Task: estimate the SevenNet-l3i5 (machine-learned potential) result for Ge5S5SnTe in P3m1.
Answer: cell volume V 315.5 Å³ and number of atoms in the cell 12

Q: What does HSE06 give for InS3Si in R-3?
A: The cell volume V (hexagonal axes, 30 atoms) is 735.0 Å³.

Task: estimate the r2SCAN+U result for ClIMn in P-3m1.
Answer: cell volume V 180.1 Å³, number of formula units Z 2 and volume per atom 30.01 Å³

Task: estimate the SevenNet-l3i5 (machine-learned potential) result for O9Pb3SnTi2 in P4/mmm.
Answer: cell volume V (15 atoms) 195.5 Å³

Task: estimate the GFN1-xTB (tight binding) result for Ge7Si in Pmm2.
Answer: cell volume V 384.0 Å³ and number of formula units Z 2

Task: estimate the r2SCAN result for GaAlO3 in Cc.
Answer: cell volume V 275.8 Å³, number of atoms in the cell 20 and volume per atom 13.79 Å³

Q: What does r2SCAN+rVV10 give for AlCuNi2 in Fm-3m?
A: The cell volume V (16 atoms) is 178.4 Å³.

Q: What does r2SCANh give for Cu2MgO4Zr in P2/m?
A: The cell volume V (8 atoms) is 100.6 Å³.

Q: What does r2SCAN give for double perovskite La2NiO6Ru?
A: The cell volume V (Z = 2) is 245.2 Å³.

Q: What does PBEsol give for AlGe2Pt7 in I4/mmm?
A: The cell volume V (20 atoms) is 313.2 Å³ and the volume per atom is 15.66 Å³.

Q: What does r2SCAN give for CaH4MgNi in P2_13?
A: The cell volume V is 300.4 Å³ and the number of formula units Z is 4.

Q: What does r2SCAN give for CoNi4Zn2Si8 in C2/m?
A: The cell volume V is 392.7 Å³ and the number of formula units Z is 2.

Q: What does r2SCAN give for Ti3VSn2N2 in P3m1?
A: The cell volume V (Z = 1) is 113.8 Å³.

Q: What does r2SCAN+rVV10 give for RbS2Tb in R-3m?
A: The cell volume V (hexagonal axes) is 326.0 Å³ and the number of atoms in the cell is 12.

Task: estimate the rigid-ion Morse (force field) result for pyrophanite (MnTiO3) in R-3.
Answer: cell volume V (hexagonal axes) 336.5 Å³, number of atoms in the cell 30 and volume per atom 11.22 Å³

Q: What does r2SCAN+rVV10 give for BaBi2F10O in P-1?
A: The cell volume V is 202.4 Å³, the number of atoms in the cell is 14 and the volume per atom is 14.46 Å³.